formula & space group & system & method & result \\
\hline
tetragonal Pt$_6$NbMg & P4/mmm & - & r²SCAN & magnesium electric field gradient (V$_{zz}$) 0.28 ×10²¹ V/m²; Mg quadrupolar asymmetry parameter η$_Q$ 0.00; magnitude of e²qQ/h at the Mg site 1.33 MHz; highest nuclear quadrupole resonance frequency of magnesium 0.399 MHz; Nb quadrupolar asymmetry parameter η$_Q$ 0.00 \\
Mg14NiBi & P-6m2 & - & r²SCAN & enthalpy of formation 0.0 eV atom⁻¹ \\
monoclinic potassium hydrogen sulfide & P2$_1$/m & (001) biaxial strain, ε$_∥$ = +2.4%, ε$_⊥$ = 0 & HSE06+BSE & E$_b$^exc of the direct-exciton ground state 0.816 eV; photon energy of the first optically allowed exciton resonance 3.438 eV; RI at 589 nm (incl. excitons) 1.944 \\
cubic Rh$_3$Ce & Pm-3m & - & RPBE & magnetization M 0.0 μB/atom \\